{"compound": "InS (indium(II) sulfide)", "space_group": "#58", "method": "r²SCAN", "volume of the conventional unit cell [Å³]": 199.8, "number of formula units Z": 4}